Computed values

Within r2SCAN, Cr₂SeS₂ in Immm, orthorhombic is found to have an electron density-of-states effective mass of 4.6 mₑ, a NC (300 K) of 2.5e+20 per cm³, a splitting between the lowest CB and the next like-spin CB of 0.00 eV, a mh of 0.74 mₑ, a valence-band density-of-states effective mass of 0.82 mₑ and a valence-band effective DOS at 300 K of 1.9e+19 per cm³.
LaH2Br in R-3m was studied in r2SCAN+rVV10, where its electron density-of-states effective mass equals 6.1 mₑ, its NC (300 K) equals 3.7e+20 per cm³, its energy separation to the next conduction band equals 0.78 eV, its mh equals 0.59 mₑ, its valence-band density-of-states effective mass equals 1.3 mₑ and its valence-band effective DOS at 300 K equals 3.8e+19 per cm³.
Sr₂SnS₃F₂ in Pnma, orthorhombic was studied in r2SCAN, where its electron density-of-states effective mass equals 0.82 mₑ, its NC (300 K) equals 1.9e+19 per cm³, its energy separation to the next conduction band equals 0.00 eV, its mh equals 2.0 mₑ, its valence-band density-of-states effective mass equals 3.1 mₑ and its valence-band effective DOS at 300 K equals 1.4e+20 per cm³.
the lanthanum neptunium oxide La₂Np₂O₇ in Fd3̄m, cubic was studied in r2SCAN, where its electron density-of-states effective mass equals 2.5 mₑ, its NC (300 K) equals 1e+20 per cm³, its splitting between the lowest CB and the next like-spin CB equals 0.00 eV, its energy distance to the bottom of the conduction band of opposite spin equals 0.40 eV, its mh equals 23 mₑ and its valence-band density-of-states effective mass equals 14 mₑ.
NaNiPdO4 in Imma was studied in r2SCAN+U, where its electron density-of-states effective mass equals 5.3 mₑ, its NC (300 K) equals 3.1e+20 per cm³, its splitting between the lowest CB and the next like-spin CB equals 0.00 eV, its energy distance to the bottom of the conduction band of opposite spin equals 0.97 eV, its mh equals 2.8 mₑ and its valence-band density-of-states effective mass equals 3.6 mₑ.
Within r2SCAN, RbK2AcF6 in C2/m is found to have an electron density-of-states effective mass of 0.58 mₑ, a NC (300 K) of 1.1e+19 per cm³, an energy separation to the next conduction band of 2.13 eV, a mh of 21 mₑ, a valence-band density-of-states effective mass of 17 mₑ and a valence-band effective DOS at 300 K of 1.7e+21 per cm³.
Within r2SCAN, Sr6ZnIr2O12 in C2/m is found to have an electron density-of-states effective mass of 3.3 mₑ, a NC (300 K) of 1.5e+20 per cm³, a splitting between the lowest CB and the next like-spin CB of 0.14 eV, a mh of 7.5 mₑ, a valence-band density-of-states effective mass of 8.0 mₑ and a valence-band effective DOS at 300 K of 5.6e+20 per cm³.
Within r2SCAN+rVV10, Cs₂IF in P4/nmm, tetragonal is found to have an electron density-of-states effective mass of 0.41 mₑ, a NC (300 K) of 6.5e+18 per cm³, an energy separation to the next conduction band of 0.18 eV, a mh of 4.3 mₑ, a valence-band density-of-states effective mass of 9.6 mₑ and a valence-band effective DOS at 300 K of 7.5e+20 per cm³.
Within r2SCAN+rVV10, the cesium thulium zinc selenide CsTmZnSe₃ in Cmcm, orthorhombic is found to have an electron density-of-states effective mass of 0.83 mₑ, a NC (300 K) of 1.9e+19 per cm³, an energy separation to the next conduction band of 0.28 eV, a mh of 0.64 mₑ, a valence-band density-of-states effective mass of 1.1 mₑ and a valence-band effective DOS at 300 K of 3e+19 per cm³.
calcium silicon nitride in P2₁/c, monoclinic was studied in r2SCAN, where its electron density-of-states effective mass equals 2.2 mₑ, its NC (300 K) equals 8.5e+19 per cm³, its energy separation to the next conduction band equals 0.11 eV, its mh equals 1.5 mₑ, its valence-band density-of-states effective mass equals 3.3 mₑ and its valence-band effective DOS at 300 K equals 1.5e+20 per cm³.
Within r2SCAN, the silver scandium fluoride Ag₂ScF₅ in Pnma, orthorhombic is found to have an electron density-of-states effective mass of 0.54 mₑ, a NC (300 K) of 9.9e+18 per cm³, an energy separation to the next conduction band of 1.36 eV, a mh of 8.9 mₑ, a valence-band density-of-states effective mass of 11 mₑ and a valence-band effective DOS at 300 K of 9.5e+20 per cm³.
Within r2SCAN, Ba3Ti4Ta4O21 in C2/c is found to have an electron density-of-states effective mass of 0.82 mₑ, a NC (300 K) of 1.8e+19 per cm³, an energy separation to the next conduction band of 0.37 eV, a mh of 4.3 mₑ, a valence-band density-of-states effective mass of 4.1 mₑ and a valence-band effective DOS at 300 K of 2.1e+20 per cm³.
Within r2SCAN+U, magnesium ferrite in Fd3̄m, cubic is found to have an electron density-of-states effective mass of 3.5 mₑ, a NC (300 K) of 1.6e+20 per cm³, a splitting between the lowest CB and the next like-spin CB of 0.12 eV, a mh of 2.5 mₑ, a valence-band density-of-states effective mass of 8.8 mₑ and a valence-band effective DOS at 300 K of 6.5e+20 per cm³.
Rb2CaPaTe4 in P2/m was studied in r2SCAN+rVV10, where its electron density-of-states effective mass equals 12 mₑ, its NC (300 K) equals 1e+21 per cm³, its splitting between the lowest CB and the next like-spin CB equals 0.07 eV, its valence-band density-of-states effective mass equals 17 mₑ, its valence-band effective DOS at 300 K equals 1.7e+21 per cm³ and its energy separation to the next valence band of the same spin equals 0.04 eV.
Within r2SCAN+rVV10, the cesium dysprosium erbium selenide Cs₂DyErSe₄ in P3̄m1, trigonal is found to have an electron density-of-states effective mass of 1.1 mₑ, a NC (300 K) of 3e+19 per cm³, an energy separation to the next conduction band of 0.30 eV, a mh of 0.90 mₑ, a valence-band density-of-states effective mass of 3.1 mₑ and a valence-band effective DOS at 300 K of 1.4e+20 per cm³.
Tl3Br2Cl in Immm was studied in r2SCAN+rVV10, where its electron density-of-states effective mass equals 0.80 mₑ, its NC (300 K) equals 1.8e+19 per cm³, its energy separation to the next conduction band equals 1.01 eV, its mh equals 0.44 mₑ, its valence-band density-of-states effective mass equals 1.0 mₑ and its valence-band effective DOS at 300 K equals 2.7e+19 per cm³.
the lithium radium americium oxide LiRa₂AmO₆ in Fm3̄m, cubic was studied in r2SCAN, where its electron density-of-states effective mass equals 26 mₑ, its NC (300 K) equals 3.4e+21 per cm³, its splitting between the lowest CB and the next like-spin CB equals 0.00 eV, its mh equals 5.0 mₑ, its valence-band density-of-states effective mass equals 5.0 mₑ and its valence-band effective DOS at 300 K equals 2.8e+20 per cm³.
CsYZnTe₂Se in Cmcm, orthorhombic was studied in r2SCAN+rVV10, where its electron density-of-states effective mass equals 0.64 mₑ, its NC (300 K) equals 1.3e+19 per cm³, its energy separation to the next conduction band equals 0.32 eV, its mh equals 0.50 mₑ, its valence-band density-of-states effective mass equals 1.1 mₑ and its valence-band effective DOS at 300 K equals 3e+19 per cm³.
K3Ac2PuSe6 in C2/m was studied in r2SCAN+rVV10, where its electron density-of-states effective mass equals 12 mₑ, its NC (300 K) equals 9.9e+20 per cm³, its splitting between the lowest CB and the next like-spin CB equals 0.00 eV, its energy distance to the bottom of the conduction band of opposite spin equals 0.83 eV, its valence-band density-of-states effective mass equals 14 mₑ and its valence-band effective DOS at 300 K equals 1.3e+21 per cm³.
CsTlZnF4 in P21/m was studied in r2SCAN, where its electron density-of-states effective mass equals 1.8 mₑ, its NC (300 K) equals 5.9e+19 per cm³, its energy separation to the next conduction band equals 0.52 eV, its mh equals 4.9 mₑ, its valence-band density-of-states effective mass equals 9.6 mₑ and its valence-band effective DOS at 300 K equals 7.5e+20 per cm³.
Within r2SCAN+rVV10, C₁₄H₁₄BrF₃O₂ in P1̄, triclinic is found to have an electron density-of-states effective mass of 3.1 mₑ, a NC (300 K) of 1.4e+20 per cm³, an energy separation to the next conduction band of 0.14 eV, a mh of 15 mₑ, a valence-band density-of-states effective mass of 11 mₑ and a valence-band effective DOS at 300 K of 9.5e+20 per cm³.
Within r2SCAN+rVV10, CsKAu4P2 in I-4m2 is found to have an electron density-of-states effective mass of 0.48 mₑ, a NC (300 K) of 8.4e+18 per cm³, an energy separation to the next conduction band of 0.25 eV, a mh of 0.50 mₑ, a valence-band density-of-states effective mass of 1.6 mₑ and a valence-band effective DOS at 300 K of 5.2e+19 per cm³.
MgV₂O₂F₆ in C2, monoclinic was studied in r2SCAN+U, where its electron density-of-states effective mass equals 5.5 mₑ, its NC (300 K) equals 3.3e+20 per cm³, its splitting between the lowest CB and the next like-spin CB equals 0.41 eV, its energy distance to the bottom of the conduction band of opposite spin equals 0.88 eV, its mh equals 16 mₑ and its valence-band density-of-states effective mass equals 9.8 mₑ.
Ca₂AmSbO₆ in Pc, monoclinic was studied in r2SCAN, where its electron density-of-states effective mass equals 4.9 mₑ, its NC (300 K) equals 2.7e+20 per cm³, its splitting between the lowest CB and the next like-spin CB equals 0.00 eV, its energy distance to the bottom of the conduction band of opposite spin equals 2.12 eV, its mh equals 37 mₑ and its valence-band density-of-states effective mass equals 13 mₑ.
the barium magnesium cadmium arsenide BaMgCdAs₂ in P3m1, trigonal was studied in r2SCAN+rVV10, where its electron density-of-states effective mass equals 0.12 mₑ, its NC (300 K) equals 1e+18 per cm³, its energy separation to the next conduction band equals 0.91 eV, its mh equals 0.42 mₑ, its valence-band density-of-states effective mass equals 0.85 mₑ and its valence-band effective DOS at 300 K equals 2e+19 per cm³.
the silver cobalt fluoride AgCoF₄ in P2₁/c, monoclinic was studied in r2SCAN+U, where its electron density-of-states effective mass equals 14 mₑ, its NC (300 K) equals 1.3e+21 per cm³, its splitting between the lowest CB and the next like-spin CB equals 0.38 eV, its mh equals 2.5 mₑ, its valence-band density-of-states effective mass equals 4.2 mₑ and its valence-band effective DOS at 300 K equals 2.2e+20 per cm³.
Within r2SCAN+rVV10, C₄H₁₆B₂N₂ in P1̄, triclinic is found to have an electron density-of-states effective mass of 3.0 mₑ, a NC (300 K) of 1.3e+20 per cm³, an energy separation to the next conduction band of 0.10 eV, a mh of 1.3 mₑ, a valence-band density-of-states effective mass of 1.5 mₑ and a valence-band effective DOS at 300 K of 4.6e+19 per cm³.
Within r2SCAN+U, the hafnium vanadium oxide HfVO₄ in P2/c, monoclinic is found to have an electron density-of-states effective mass of 5.7 mₑ, a NC (300 K) of 3.4e+20 per cm³, a splitting between the lowest CB and the next like-spin CB of 0.40 eV, a mh of 8.6 mₑ, a valence-band density-of-states effective mass of 7.6 mₑ and a valence-band effective DOS at 300 K of 5.2e+20 per cm³.
CsRbAl2As2O7 in Imm2 was studied in r2SCAN, where its electron density-of-states effective mass equals 1.9 mₑ, its NC (300 K) equals 6.7e+19 per cm³, its energy separation to the next conduction band equals 0.93 eV, its mh equals 3.4 mₑ, its valence-band density-of-states effective mass equals 8.0 mₑ and its valence-band effective DOS at 300 K equals 5.7e+20 per cm³.
YBiF6 in Fm-3m was studied in r2SCAN, where its electron density-of-states effective mass equals 2.8 mₑ, its NC (300 K) equals 1.2e+20 per cm³, its energy separation to the next conduction band equals 0.42 eV, its mh equals 0.91 mₑ, its valence-band density-of-states effective mass equals 2.2 mₑ and its valence-band effective DOS at 300 K equals 8e+19 per cm³.
CaNi₂O₃(O₂) in Pmmn, orthorhombic was studied in r2SCAN+U, where its electron density-of-states effective mass equals 2.2 mₑ, its NC (300 K) equals 8.2e+19 per cm³, its splitting between the lowest CB and the next like-spin CB equals 0.00 eV, its mh equals 1.8 mₑ, its valence-band density-of-states effective mass equals 4.2 mₑ and its valence-band effective DOS at 300 K equals 2.1e+20 per cm³.
Within r2SCAN, CsSc(HPO₄)₂ in P2₁/c, monoclinic is found to have an electron density-of-states effective mass of 16 mₑ, a NC (300 K) of 1.6e+21 per cm³, an energy separation to the next conduction band of 0.00 eV, a mh of 7.1 mₑ, a valence-band density-of-states effective mass of 5.6 mₑ and a valence-band effective DOS at 300 K of 3.3e+20 per cm³.